{"compound": "NaTl₂MoF₆", "space_group": "Fm3̄m, No. 225", "method": "r²SCAN+U", "bulk modulus [GPa]": 50}